DFT results

We ran r²SCAN + SOC on C8H20I4N2Pb in P21/c and found that its spin-orbit-induced spin splitting in the valence band is 0.00 meV, its valence-band spin-splitting constant is 0.00 eV Å, its SOC-induced conduction-band spin splitting is 0.00 meV and its spin-splitting coefficient α for conduction electrons is 0.00 eV Å.

When BaIn2Te2Se2 in Cccm is calculated with r²SCAN+rVV10, the elastic tensor component C11 is 69.5 GPa, the elastic tensor component C12 is 16.4 GPa, the elastic tensor component C13 is 16.9 GPa, the elastic tensor component C22 is 43.4 GPa, the elastic tensor component C23 is 13.7 GPa and the elastic tensor component C33 is 45.0 GPa.